compound, symmetry, system, method, remark, result
FeBiO₃, "Pm, monoclinic", -, r2SCAN+U and HSE06, -, strongest infrared line 426 cm-1; strongest infrared line's intensity 895 km/mol; total infrared intensity 4951 km/mol; highest polar longitudinal frequency 699 cm-1
orthorhombic ZnCu₂SiS₄, -, "point defect Mg_Cu, in the growth environment that most promotes this defect", r2SCAN with HSE06 band edges, -, formation energy with Fermi level at valence band top (charge +1) -0.15 eV
Ga₂Ni₂ScSr, "P3̄m1, trigonal", same cell size and shape as SrScPt₂Ga₂, WC, "doubtful: a control may not isolate what it is meant to, or may not be quite as described", density of states within about 0.2 eV of the Fermi level 0.671 states/eV per atom
Fe₂P₃O₁₂, "R3̄c, rhombohedral", -, r2SCAN+U, -, bulk modulus 86 GPa
C₂H₃P, "Cmc2₁, orthorhombic", at 4.5 GPa, r2SCAN+D3(BJ), -, lowest optical phonon at the zone centre (negative if imaginary) 111.8 cm⁻¹
Ba3Fe2SnO9, P4/mmm, -, PBEsol+DMFT, -, largest lasting moment of a d shell in the paramagnet 3.848 μB; largest instantaneous moment of a d shell 3.998 μB
BiPrO₂Cl₂, "P4mm, tetragonal", -, r2SCAN shifted to the HSE06 gap, -, refractive index at long wavelengths 2.17; electronic permittivity 4.70; refractive index at 589 nm 2.23; birefringence at long wavelengths 0.074; birefringence at 589 nm 0.079; Abbe number 26
Fm-3m CaF2(110) on P212121 Ag2GeO3(001), -, -, r2SCAN+rVV10, -, work of separation 0.85 J/m²; shortest distance across 2.22 Å; interface dipole -1.20 eV
Ga₃P₂As, "C2/m, monoclinic", "neutral point defect Pᵢ, supercell of 36 atoms", MS0, -, calculated widest gap near the Fermi level 0.368 eV; calculated gap between filled and empty levels 0.000 eV
Zn₃Pd₂Mg₄, "P3̄m1, trigonal", -, r²SCAN, -, nearest neighbours (Pd–Zn) 2.63 Å; nearest neighbours (Mg–Pd) 2.72 Å; nearest neighbours (Mg–Zn) 2.73 Å
CaTiTeO6, P312, -, r²SCAN, -, largest shear thickness coupling k2 0.3 %; largest clamped film e31f 0.23 C/m²; largest harvesting figure 0.37 GPa
PtPdK₂O₄, "Amm2, orthorhombic", -, HSE, -, calculated least direct gap 1.64 eV